Simulation summary

With r2SCAN+rVV10 shifted to the HSE06 gap, we obtain for CsTlRuCl6 (space group P312) a refractive index at 589 nm (E ⊥ c) of 0.09 and an index of refraction for c-polarized light (589 nm) of 1.91.
Calculations on a Ti interstitial (Ti<sub>i</sub>) in Si<sub>2</sub>(CN<sub>2</sub>)N<sub>2</sub> (space group Aea2) (host decomposition products as atomic reservoirs) with r2SCAN with HSE06 band edges yield a formation energy with the Fermi level at midgap of 4.66 eV.
Calculations on Ca-site Li (LiCa) in BaCa<sub>2</sub>Si<sub>3</sub>O<sub>9</sub> (space group P-1) (Wyckoff 2i, x = 0.27, y = 0.22, z = 0.49, growth conditions giving the defect its lowest formation energy) with r2SCAN with HSE06 band edges (remark: further charges may be stable) yield an E<sub>f</sub>(q = 0, E<sub>F</sub> = E<sub>VBM</sub>) of 1.66 eV and an E<sub>f</sub>(q = -1, E<sub>F</sub> = E<sub>VBM</sub>) of 3.36 eV.
Calculations on SbN<sub>2</sub>F<sub>5</sub> (space group Immm) with PBEsol+D3 (remark: doubtful: it relaxed to a cell whose proportions differ from the given one's by over 8%) yield a lowest optical-branch frequency at the BZ center (negative for an imaginary mode) of 61.86 cm^-1.
Calculations on RbCdP (space group P6<sub>3</sub>/mmc) with r2SCAN+rVV10 yield an energy above hull (E<sub>hull</sub>) of 13 meV/atom, a crystal binding energy relative to isolated atoms of 2.35 eV per atom and a ρ of 4.31 g/cc.
Calculations on Hf2ZrPdCu2Al3 (space group Amm2) with DFT (r2SCAN) yield a bulk elastic modulus of 144 GPa.
With DFT (r2SCAN), we obtain for LaThNi<sub>2</sub> (space group P2<sub>1</sub>/m) a CIELAB lightness of 80, a CIELAB a* of -1, a b* value of 1 and a chroma C* of 2.
Calculations on the Cl–Be complex (ClO–BeGa) in β-Ga<sub>2</sub>O<sub>3</sub> (space group C2/m) with hybrid DFT (HSE06) yield a binding energy (positive means attraction) for Fermi level at the host's own trapped hole's level of 0.56 eV, a binding energy (positive means attraction) for E<sub>F</sub> at midgap of 1.41 eV, a binding energy (positive means attraction) for E<sub>F</sub> at the CBM of 1.41 eV and a binding energy (positive means attraction) for neutral pair from neutral constituents of 4.40 eV.